[r²SCAN] Fe2Al (space group P-3m1): volume of the conventional unit cell (Z = 1) = 36.96 Å³